DFT results

* CuInSiTe$_{4}$ [I-4], (100) surface plane: r2SCAN+rVV10 surface formation energy 0.5 J/m^2